| compound | symmetry | theory | result |
|---|---|---|---|
| CsRbAgCl3 (cesium rubidium silver chloride) | P21/m, monoclinic | r2SCAN+rVV10 | avg. Bader vol. (Cs) 37.7 Å³; avg. Bader vol. (Rb) 28.1 Å³; avg. Bader vol. (Ag) 22.1 Å³; avg. Bader vol. (Cl) 34.9 Å³ |
| pyrochlore La2Hf2O7 | - | r2SCAN meta-GGA | avg. Bader vol. (La) 18.2 Å³; avg. Bader vol. (Hf) 10.1 Å³; avg. Bader vol. (O) 14.3 Å³ |
| Ca6Bi3P (calcium bismuth phosphide) | P21/c, monoclinic | r2SCAN+rVV10 | avg. Bader vol. (Ca) 16.9 Å³; avg. Bader vol. (Bi) 63.9 Å³; avg. Bader vol. (P) 44.6 Å³ |
| Fe-Ni compound Fe4Ni3 | P-1, triclinic | r2SCAN meta-GGA | avg. Bader vol. (Fe) 10.9 Å³; avg. Bader vol. (Ni) 11.8 Å³ |